Computed values

Task: estimate the DFT-r2SCAN result for Ag2CaO5Y2 (C2/m).
Answer: cell volume V 1277 Å³ and number of formula units Z 8

Task: estimate the DFT-r2SCAN result for AgBSiTe4 (I-4).
Answer: cell volume V 401.4 Å³ and number of formula units Z 2